Calculated properties

We ran r2SCAN+rVV10 on CaAg2SiS4 (I222) and found that its bulk modulus B is 55 GPa.
When orthorhombic Ba2InZrSe5 (Cmc2_1, no. 36) is calculated with r2SCAN+rVV10, the g(EF) is 0.21 per eV per atom.
When orthorhombic CaRhGa4 (Pmma, no. 51) is calculated with r2SCAN meta-GGA, the elastic tensor component C11 is 141 GPa, the elastic tensor component C12 is 64.6 GPa, the elastic tensor component C13 is 50.2 GPa, the elastic tensor component C22 is 133 GPa, the elastic tensor component C23 is 58.1 GPa and the elastic tensor component C33 is 133 GPa.
We ran r2SCAN meta-GGA on orthorhombic RhPtSn2 (Pmc2_1, no. 26) and found that its D(EF) with spin-orbit interaction is 0.23 per eV per atom.
When tetragonal Y2Cu4GaSi3 (P-4m2, no. 115) is calculated with r2SCAN meta-GGA, the modulus of rigidity (G) is 63.4 GPa, the Young's modulus is 162 GPa, the Poisson's coefficient ν is 0.27, the density ρ is 6.16 g/cc, the bulk modulus (K) is 119 GPa and the universal anisotropy index (5G_V/GR + KV/KR − 6) is 0.67.
We ran r2SCAN meta-GGA on the tetragonal La3BiO3 (100) surface (P4_2/mnm, no. 136) and found that its surface energy σ is 0.6 J/m².
We ran HSE06+D3 on monoclinic CrO2Cl2 (P2_1, no. 4) and found that its calculated energy band gap is 3.7 eV.
We ran MACE-MPA-0 (machine-learned potential) on tetragonal NaGaSiO4 (I-4, no. 82) and found that its bulk modulus B is 51 GPa.
When Ge incorporated on the Zr sublattice complexed with Ga incorporated on the Zr sublattice in m-ZrO2 is calculated with HSE06 hybrid DFT (remark: the host may rearrange around Ga_Zr–Ge_Zr(+2); the host may rearrange around Ga_Zr(+1); a level of Ga_Zr–Ge_Zr may be missing), the E_bind (Ga(Zr)^+1 + Ge(Zr)^+1 -> (Ga(Zr)–Ge(Zr))^+2, positive means attraction) is 0.44 eV.
When YMnNiC2 (I-4m2) is calculated with r2SCAN meta-GGA, the Y 4d electron count per atom (filled states) is 2.0, the Mn 3d electron count per atom (filled states) is 5.8, the manganese 3d band centre (filled states only, Fermi level at zero) is -2.51 eV, the Ni 3d electron count per atom (filled states) is 8.6, the nickel 3d band centre (filled states only, Fermi level at zero) is -3.35 eV and the C 2p electron count per atom (filled states) is 3.4.
We ran sX-LDA on orthorhombic Ag2ScInS4 (P222_1, no. 17) and found that its calculated minimum direct energy gap is 2.309 eV.
When 1T-ZrS2 (P-3m1, no. 164) (geometry: r2SCAN-rVV10) is calculated with QSGW, the calculated minimum direct band gap is 2.86 eV.
When rhombohedral Na3VS3Se (R3m, no. 160) is calculated with r2SCAN meta-GGA, the average volume per atom is 40 Å^3/atom.
We ran HSE06+SOC on electrons as charge carriers in tugtupite (Na4BeAlSi4O12Cl) and found that its thermopower S with 1e+18 carriers/cm³ at 600 K is -496 μV K⁻¹, its thermopower S with 1e+19 carriers/cm³ at 600 K is -301 μV K⁻¹ and its thermopower S with 1e+20 carriers/cm³ at 600 K is -126 μV K⁻¹.
When orthorhombic Ta3Pd (Cmmm, no. 65) is calculated with EAM (force field) (remark: doubtful: it relaxed to a cell whose proportions differ from the given one's by over 8%; without LO-TO splitting), the top zone-centre optical mode is 171 cm^-1.
We ran DFT (PBEsol) on tetragonal ZrV2B2 (I4/mmm, no. 139) and found that its mean density of states in a window of roughly ±0.2 eV centred on EF is 0.517 states/eV per atom, its Hill shear modulus is 129.7 GPa, its VRH Young's modulus is 325.7 GPa, its elastic stiffness c11 is 320.6 GPa, its elastic stiffness c12 is 233.2 GPa and its elastic stiffness c13 is 98.31 GPa.
When trigonal TaNbCTe2 (P3m1, no. 156) is calculated with r2SCAN+rVV10, the average interband contribution to Im(ε) in the 800–2500 nm range is 25.
When In3Ga5As8 (R3m) is calculated with DFT (PBEsol), the calculated energy band gap is 0.0 eV.
When cubic MoCr4Ir (F-43m, no. 216) is calculated with r2SCAN meta-GGA, the perceptual lightness L* is 86, the CIE 1976 a* coordinate is -1, the CIELAB b* is 6 and the metric chroma C*ab is 6.
When Zr4Ag3In (P4/mmm) is calculated with BEEF-vdW, the E_f is -0.1 eV/atom.
When Nb2C (P-3m1) is calculated with r2SCAN meta-GGA, the mean density of states in a window of roughly ±0.2 eV centred on EF is 0.331 states/eV per atom, the ⟨vF⟩ is 3.375 10⁵ m/s, the direction-averaged ωp is 3.108 eV, the bare in-plane plasma frequency ωp,ab is 3.012 eV, the direction-averaged ρλ is 25.42 10⁻¹⁶ Ω m² and the ρλ perpendicular to the c-axis is 26.94 10⁻¹⁶ Ω m².
When tetragonal Sc2MgSn (P4/mmm, no. 123) is calculated with r2SCAN meta-GGA, the D(EF) with spin-orbit interaction is 0.56 per eV per atom.
When LaMnNi4 (Cmmm) is calculated with r2SCAN meta-GGA, the lanthanum 5d density of states at the Fermi energy per eV per lanthanum atom is 0.50, the lanthanum 4f density of states at the Fermi energy per eV per lanthanum atom is 0.053, the manganese 3d density of states at the Fermi energy per eV per manganese atom is 0.39 and the nickel 3d density of states at the Fermi energy per eV per nickel atom is 0.49.
When CuAl2-type Ta2Ni (I4/mcm) (-1.5% biaxial strain in the (001) plane) is calculated with HSE06 hybrid DFT, the lowest optical phonon frequency at Γ (imaginary shown as negative) is 65.40 cm^-1.